Simulation summary

Sn$_{2}$ZrPbO$_{6}$ (space group P4mm)
functional: SCAN
hole effective mass m$_{h}$* harmonically averaged over directions: 0.786 m_e

half-Heusler TiRhBi
functional: PET-OMAD-S (machine-learned potential)
remark: without LO-TO splitting
ω$_{max}$(Γ): 206 cm^-1

Na$_{8}$CmO$_{6}$ (space group P-1)
functional: r²SCAN
electron effective mass m*: 5.10 m_e

yttrium oxyorthogermanate (Y$_{2}$GeO$_{5}$) (space group Pnma), mobile holes (h⁺)
functional: HSE06+SOC
Seebeck coefficient at 300 K and a carrier concentration of 1e+18 cm⁻³: 768 uV/K
Seebeck coefficient at 300 K and a carrier concentration of 1e+19 cm⁻³: 570 uV/K
Seebeck coefficient at 300 K and a carrier concentration of 1e+20 cm⁻³: 371 uV/K
Seebeck coefficient at 300 K and a carrier concentration of 1e+21 cm⁻³: 169 uV/K

SrNi$_{2}$Ga$_{2}$ (space group I4/mmm)
functional: r²SCAN
small-sphere absorption in water over the 400–700 nm range: 27 μm²/μm³
small-sphere absorption in water over the 700–1350 nm range: 7.1 μm²/μm³

CaAgAl (space group Pnma)
functional: r²SCAN
remark: metallic, and in good metals electrons carry most of the heat
Pugh's ductility index (B/G): 2.20
longitudinal speed of sound: 4.62 km/s
transverse speed of sound: 2.46 km/s
average speed of sound: 2.74 km/s
Debye temperature θ$_{D}$: 291 K
lower limit of lattice thermal conductivity: 0.67 W m-1 K-1

MgPbSn$_{2}$Te$_{4}$ (space group P2/m)
functional: PBE0
calculated bandgap: 0.89 eV

2D heterostructure PtTeSe/SnS
functional: r2SCAN+rVV10 with HSE06 band edges
remark: this method failed a lab check: barrier for holes
band offset VBM(SnS) − VBM(PtTeSe): 0.125 eV

Mn2Pd8P (space group Immm)
functional: r²SCAN
total magnetic moment per atom: 0.00 μB per atom

hafnium disulfide (HfS$_{2}$) (space group Pca2$_{1}$)
functional: r²SCAN
K$_{0}$: 104 GPa
measured: HfS2 (P-3m1): bulk modulus 31.9 GPa

CsLiSiP$_{2}$ (space group C2/m)
functional: r2SCAN+rVV10 shifted to the HSE06 gap
calculated optical absorption onset relative to E$_{g}$: 0.31 eV
energy at which direct absorption first reaches 10 per micrometre: 2.91 eV
direct absorption coefficient at 589 nm: 0.83 per μm
photovoltaic efficiency limit of a 0.5 μm film from direct optical transitions: 20.3 %

Nb$_{5}$Si (space group Cmmm)
functional: r²SCAN
remark: metallic, and in good metals electrons carry most of the heat
Pugh's ductility index (B/G): 4.34
longitudinal speed of sound: 5.45 km/s
transverse speed of sound: 2.29 km/s
average speed of sound: 2.59 km/s
Debye temperature θ$_{D}$: 298 K
lower limit of lattice thermal conductivity: 0.84 W m-1 K-1